| Crystal | Space group | Method | Remark | Result |
|---|---|---|---|---|
| SiTa5 | R-3m | TM | - | cell volume V (hexagonal axes) 315.4 Å³; number of formula units Z 3 |
| Gd4Ag9In3 | I4/mmm | r2SCAN | - | cell volume V (32 atoms) 682.2 Å³ |
| Ba2VF6 | I4/mmm | r²SCAN+U | - | cell volume V (18 atoms) 278.6 Å³; volume per atom 15.48 Å³ |
| H2Na6SeTe | Fm-3m | PBEsol | - | cell volume V 783.5 Å³; number of atoms in the cell 40; volume per atom 19.59 Å³ |
| InLaY2 | P4/mmm | r2SCAN | - | cell volume V (Z = 1) 124.9 Å³ |
| sodium molybdate | Pc | r2SCAN | - | cell volume V 260.1 Å³; number of atoms in the cell 14; volume per atom 18.58 Å³ |
| MgAgAl | Cmcm | r2SCAN | - | cell volume V (Z = 8) 432.0 Å³ |
| Y6AsSb5 | C2/m | PBEsol | - | cell volume V 666.7 Å³; number of atoms in the cell 24 |
| SbSeF | P3m1 | r²SCAN+rVV10 | - | cell volume V 63.48 Å³; number of atoms in the cell 3 |
| FePt6Rh | P4/mmm | r2SCAN | - | cell volume V (8 atoms) 118.7 Å³; volume per atom 14.84 Å³ |
| gadolinium oxynitrate | Aem2 | r²SCAN+rVV10 | - | cell volume V 294.5 Å³; number of formula units Z 4 |
| La2O2(CO3) | Cmcm | r2SCAN | - | cell volume V (32 atoms) 461.1 Å³; volume per atom 14.41 Å³ |
| PbAlF5 | C2/c | r2SCAN | - | cell volume V (Z = 4) 365.7 Å³; volume per atom 13.06 Å³ |
| Hf3Co2Pt2Si5 | Pmm2 | r2SCAN | - | cell volume V (Z = 1) 197.5 Å³; volume per atom 16.46 Å³ |
| As2BaPd2 | P4/mmm | PET-OMat-S (machine-learned potential) | doubtful: it relaxed to a cell whose proportions differ from the given one's by over 8% | cell volume V (5 atoms) 113.9 Å³; volume per atom 22.78 Å³ |
| Cl4Cs2Pb | C2/m | PBEsol | - | cell volume V (Z = 2) 475.8 Å³ |
| wollastonite (calcium metasilicate) | P-1 | r²SCANh | - | cell volume V (Z = 6) 395.4 Å³ |
| In2Te3 | Imm2 | PBE+D3 | - | cell volume V (Z = 2) 352.4 Å³ |
| BLiSi2 | P4_2/nmc | r2SCAN | - | cell volume V 410.6 Å³; number of atoms in the cell 32 |
| Sn(PF6)2 | Fd-3m | HSE06+D3 | - | cell volume V (240 atoms) 4049 Å³ |
| lead bromide iodide | Pnma | r²SCAN+rVV10 | - | cell volume V 392.8 Å³; number of atoms in the cell 12; volume per atom 32.73 Å³ |
| MoS5Se3W3 | P3m1 | HSE06+D3(BJ) | - | cell volume V 210.3 Å³; number of formula units Z 1; volume per atom 17.53 Å³ |
| Pd5AuAg2 | P2/m | HSE06 | - | cell volume V (Z = 1) 126.9 Å³; volume per atom 15.86 Å³ |
| S | R-3m | rev-vdW-DF2 | - | cell volume V (hexagonal axes) 127.3 Å³; number of atoms in the cell 6 |
| barium zincate | R-3m | SevenNet-l3i5 (machine-learned potential) | - | cell volume V (hexagonal axes) 278.5 Å³; number of atoms in the cell 12 |
| Ir2SiZr | Cmcm | PBEsol | - | cell volume V 245.2 Å³; number of formula units Z 4 |
| Ag2AlSr6 | Fmmm | r2SCAN | - | cell volume V 1378 Å³; number of atoms in the cell 36; volume per atom 38.28 Å³ |
| GaIn3SeTe3 | Pm | r²SCAN+D3(BJ) | - | cell volume V 528.9 Å³; number of formula units Z 2 |
| La3P3SeSr3Te2 | Cm | PBEsol | - | cell volume V (Z = 2) 724.4 Å³ |
| AsO3Sc | R3m | r2SCAN | - | cell volume V (hexagonal axes) 217.9 Å³; number of formula units Z 3 |
| B7Sc2W5 | Cmcm | r2SCAN | - | cell volume V 604.8 Å³; number of atoms in the cell 56 |
| LaNPtSi | P4/nmm | r2SCAN | - | cell volume V (Z = 2) 134.0 Å³; volume per atom 16.75 Å³ |